Calculations on Sr2AlSbO6 (space group I4/m) with r2SCAN meta-GGA yield a unit cell volume of 234.6 Å³, a number of atoms in the cell of 20 and a volume per atom of 11.73 Å³.